{"formula": "Pd6Pt2Sn", "sg": "C2/m, #12", "xc": "DFT-r2SCAN", "elastic stiffness constant C46 [GPa]": 1.5}
{"formula": "NiCr3P6Te2O24", "sg": "P1, #1", "xc": "r2SCAN+U", "elastic stiffness constant C11 [GPa]": 118, "elastic stiffness constant C12 [GPa]": 5.8, "elastic stiffness constant C13 [GPa]": 35.2, "elastic stiffness constant C22 [GPa]": 123, "elastic stiffness constant C23 [GPa]": 52.2, "elastic stiffness constant C33 [GPa]": 103}
{"formula": "C22H28K2O14", "sg": "P-1, #2", "xc": "r2SCAN+rVV10", "elastic stiffness constant C44 [GPa]": 7.5, "elastic stiffness constant C55 [GPa]": 9.4, "elastic stiffness constant C66 [GPa]": 13.4, "elastic stiffness constant C14 [GPa]": -1.0, "elastic stiffness constant C15 [GPa]": 2.4, "elastic stiffness constant C16 [GPa]": -4.8}
{"formula": "MgMnO2", "sg": "R-3m, #166", "xc": "r2SCAN+U", "elastic stiffness constant C11 [GPa]": 293, "elastic stiffness constant C12 [GPa]": 94.4, "elastic stiffness constant C13 [GPa]": 91.1, "elastic stiffness constant C33 [GPa]": 325, "elastic stiffness constant C44 [GPa]": 83.6, "elastic stiffness constant C14 [GPa]": -14.7}
{"formula": "C20H24N6NiO4", "sg": "P-1, #2", "xc": "r2SCAN+rVV10", "elastic stiffness constant C44 [GPa]": 4.9, "elastic stiffness constant C55 [GPa]": 10.9, "elastic stiffness constant C66 [GPa]": 6.1, "elastic stiffness constant C14 [GPa]": 1.0, "elastic stiffness constant C15 [GPa]": 1.4, "elastic stiffness constant C16 [GPa]": -1.3}
{"formula": "Ba4RhAgZn2", "sg": "P-6m2, #187", "xc": "r2SCAN+rVV10", "elastic stiffness constant C11 [GPa]": 37.4, "elastic stiffness constant C12 [GPa]": 23.6, "elastic stiffness constant C13 [GPa]": 8.3, "elastic stiffness constant C33 [GPa]": 23.1, "elastic stiffness constant C44 [GPa]": 2.5}
{"formula": "MnAl2Se2S2", "sg": "C2, #5", "xc": "DFT-r2SCAN", "elastic stiffness constant C46 [GPa]": -0.3}
{"formula": "Y3Pd2Pt", "sg": "P2_1/m, #11", "xc": "DFT-r2SCAN", "elastic stiffness constant C44 [GPa]": 38.5, "elastic stiffness constant C55 [GPa]": 30.3, "elastic stiffness constant C66 [GPa]": 42.4, "elastic stiffness constant C15 [GPa]": 3.5, "elastic stiffness constant C25 [GPa]": 1.1, "elastic stiffness constant C35 [GPa]": 1.6}
{"formula": "CoCu2", "sg": "Cmcm, #63", "xc": "DFT-r2SCAN", "elastic stiffness constant C11 [GPa]": 244, "elastic stiffness constant C12 [GPa]": 163, "elastic stiffness constant C13 [GPa]": 84.8, "elastic stiffness constant C22 [GPa]": 258, "elastic stiffness constant C23 [GPa]": 104, "elastic stiffness constant C33 [GPa]": 294}
{"formula": "HfMoAs4", "sg": "Cm, #8", "xc": "DFT-r2SCAN", "elastic stiffness constant C44 [GPa]": 111, "elastic stiffness constant C55 [GPa]": 82.2, "elastic stiffness constant C66 [GPa]": 80.4, "elastic stiffness constant C15 [GPa]": 1.5, "elastic stiffness constant C25 [GPa]": 14.2, "elastic stiffness constant C35 [GPa]": -8.5}
{"formula": "C16H12CoN2O4", "sg": "Cc, #9", "xc": "r2SCAN+rVV10", "elastic stiffness constant C46 [GPa]": -3.0}
{"formula": "MgPdTeO6", "sg": "P-31c", "xc": "DFT-r2SCAN", "elastic stiffness constant C11 [GPa]": 308, "elastic stiffness constant C12 [GPa]": 114, "elastic stiffness constant C13 [GPa]": 71.1, "elastic stiffness constant C33 [GPa]": 152, "elastic stiffness constant C44 [GPa]": 59.3, "elastic stiffness constant C15 [GPa]": -13.2}
{"formula": "Mg6GeO8", "sg": "Fm-3m, #225", "xc": "DFT-r2SCAN", "elastic stiffness constant C11 [GPa]": 274, "elastic stiffness constant C12 [GPa]": 90.1, "elastic stiffness constant C44 [GPa]": 130}
{"formula": "MgZn2TeO6", "sg": "C2/c", "xc": "DFT-r2SCAN", "elastic stiffness constant C11 [GPa]": 187, "elastic stiffness constant C12 [GPa]": 124, "elastic stiffness constant C13 [GPa]": 76.0, "elastic stiffness constant C22 [GPa]": 218, "elastic stiffness constant C23 [GPa]": 78.2, "elastic stiffness constant C33 [GPa]": 85.1}
{"formula": "Ca3Pt2Zn4", "sg": "C2/m", "xc": "DFT-r2SCAN", "elastic stiffness constant C44 [GPa]": 26.9, "elastic stiffness constant C55 [GPa]": 18.1, "elastic stiffness constant C66 [GPa]": 27.1, "elastic stiffness constant C15 [GPa]": -1.1, "elastic stiffness constant C25 [GPa]": -13.3, "elastic stiffness constant C35 [GPa]": -3.4}
{"formula": "C4H16Fe3N4Se4", "sg": "C2/c, #15", "xc": "r2SCAN+rVV10", "elastic stiffness constant C11 [GPa]": 37.7, "elastic stiffness constant C12 [GPa]": 16.5, "elastic stiffness constant C13 [GPa]": 18.0, "elastic stiffness constant C22 [GPa]": 29.6, "elastic stiffness constant C23 [GPa]": 11.1, "elastic stiffness constant C33 [GPa]": 47.3}
{"formula": "BaMnGe2S6", "sg": "C2/c, #15", "xc": "DFT-r2SCAN", "elastic stiffness constant C46 [GPa]": 2.5}
{"formula": "Ag3PdF7", "sg": "Cm, #8", "xc": "DFT-r2SCAN", "elastic stiffness constant C44 [GPa]": 13.1, "elastic stiffness constant C55 [GPa]": 19.2, "elastic stiffness constant C66 [GPa]": 16.0, "elastic stiffness constant C15 [GPa]": 15.3, "elastic stiffness constant C25 [GPa]": -4.6, "elastic stiffness constant C35 [GPa]": 4.3}
{"formula": "YAu6Al", "sg": "C2/m", "xc": "DFT-r2SCAN", "elastic stiffness constant C46 [GPa]": 2.8}
{"formula": "Cu3ZnTe4", "sg": "P-43m, #215", "xc": "DFT-r2SCAN", "elastic stiffness constant C11 [GPa]": 44.4, "elastic stiffness constant C12 [GPa]": 34.2, "elastic stiffness constant C44 [GPa]": 15.0}
{"formula": "BaSn(AsO4)2", "sg": "C2/m, #12", "xc": "DFT-r2SCAN", "elastic stiffness constant C11 [GPa]": 77.9, "elastic stiffness constant C12 [GPa]": 41.5, "elastic stiffness constant C13 [GPa]": 24.7, "elastic stiffness constant C22 [GPa]": 184, "elastic stiffness constant C23 [GPa]": 52.8, "elastic stiffness constant C33 [GPa]": 110}
{"formula": "lautite (CuAsS)", "sg": "Pnma", "xc": "DFT-r2SCAN", "elastic stiffness constant C11 [GPa]": 146, "elastic stiffness constant C12 [GPa]": 37.6, "elastic stiffness constant C13 [GPa]": 60.4, "elastic stiffness constant C22 [GPa]": 118, "elastic stiffness constant C23 [GPa]": 61.2, "elastic stiffness constant C33 [GPa]": 108}
{"formula": "Ag5BiSe4", "sg": "Immm", "xc": "DFT-r2SCAN", "elastic stiffness constant C44 [GPa]": 8.2, "elastic stiffness constant C55 [GPa]": 6.4, "elastic stiffness constant C66 [GPa]": 13.2}
{"formula": "BaSr2In9", "sg": "R-3m, #166", "xc": "DFT-r2SCAN", "elastic stiffness constant C11 [GPa]": 56.6, "elastic stiffness constant C12 [GPa]": 30.1, "elastic stiffness constant C13 [GPa]": 30.1, "elastic stiffness constant C33 [GPa]": 56.0, "elastic stiffness constant C44 [GPa]": 6.5, "elastic stiffness constant C14 [GPa]": -7.2}
{"formula": "L12 ScAl3", "sg": "Pm-3m", "xc": "DFT-r2SCAN", "elastic stiffness constant C11 [GPa]": 198, "elastic stiffness constant C12 [GPa]": 42.4, "elastic stiffness constant C44 [GPa]": 81.1}
{"formula": "V2Rh3Pt3", "sg": "P-6m2, #187", "xc": "DFT-r2SCAN", "elastic stiffness constant C11 [GPa]": 422, "elastic stiffness constant C12 [GPa]": 190, "elastic stiffness constant C13 [GPa]": 179, "elastic stiffness constant C33 [GPa]": 434, "elastic stiffness constant C44 [GPa]": 90.2}
{"formula": "DyAl", "sg": "Pbcm, #57", "xc": "DFT-r2SCAN", "elastic stiffness constant C11 [GPa]": 140, "elastic stiffness constant C12 [GPa]": 39.7, "elastic stiffness constant C13 [GPa]": 26.5, "elastic stiffness constant C22 [GPa]": 141, "elastic stiffness constant C23 [GPa]": 35.7, "elastic stiffness constant C33 [GPa]": 136}
{"formula": "ScMg2Al", "sg": "Pmmm", "xc": "DFT-r2SCAN", "elastic stiffness constant C44 [GPa]": 46.9, "elastic stiffness constant C55 [GPa]": 65.8, "elastic stiffness constant C66 [GPa]": 69.2}
{"formula": "Ta6CoSn2", "sg": "P-62m, #189", "xc": "DFT-r2SCAN", "elastic stiffness constant C11 [GPa]": 296, "elastic stiffness constant C12 [GPa]": 146, "elastic stiffness constant C13 [GPa]": 139, "elastic stiffness constant C33 [GPa]": 255, "elastic stiffness constant C44 [GPa]": 78.7}
{"formula": "CsVF4", "sg": "P2/c, #13", "xc": "r2SCAN+U", "elastic stiffness constant C44 [GPa]": 19.4, "elastic stiffness constant C55 [GPa]": 19.6, "elastic stiffness constant C66 [GPa]": 19.9, "elastic stiffness constant C15 [GPa]": 0.7, "elastic stiffness constant C25 [GPa]": -0.7, "elastic stiffness constant C35 [GPa]": 1.1}
{"formula": "ScHfZr2P4", "sg": "P2/m, #10", "xc": "DFT-r2SCAN", "elastic stiffness constant C44 [GPa]": 111, "elastic stiffness constant C55 [GPa]": 112, "elastic stiffness constant C66 [GPa]": 83.3, "elastic stiffness constant C15 [GPa]": -40.2, "elastic stiffness constant C25 [GPa]": 40.1, "elastic stiffness constant C35 [GPa]": -0.4}
{"formula": "Ba2LaAl2Sb4", "sg": "C2/m, #12", "xc": "r2SCAN+rVV10", "elastic stiffness constant C11 [GPa]": 69.2, "elastic stiffness constant C12 [GPa]": 22.2, "elastic stiffness constant C13 [GPa]": 21.9, "elastic stiffness constant C22 [GPa]": 61.4, "elastic stiffness constant C23 [GPa]": 34.3, "elastic stiffness constant C33 [GPa]": 61.2}